Calculated properties

formula & space group & theory & Pugh's ductility index (B/G) & speed of longitudinal sound waves [km s⁻¹] & v$_t$ [km s⁻¹] & average sound velocity [km s⁻¹] & Debye temperature θ$_D$ [K] & minimal lattice thermal conductivity (k$_{min}$) [W/m·K] \\
\hline
InGeSe$_3$ & P-31m & r²SCAN+rVV10 & 1.80 & 3.19 & 1.80 & 2.00 & 202 & 0.43 \\